Computed values

AgMg2InSe4 (space group Pmn21) by an optimally tuned hybrid (PBE-based, with a spin-orbit correction) => calculated band gap indirectness (E_dir − Eg) from the optimally tuned hybrid 0.00 eV